Calculations on Nb2Pd9Sb [No. 123] with r2SCAN yield a permittivity at 633 nm (ε1) of 2.1 and a permittivity at 633 nm (ε2) of 36.
With r2SCAN+rVV10, we obtain for NaHgGaBr4 [No. 12] a band centre from the valence band top (filled shells, Br 4p) of -2.24 eV.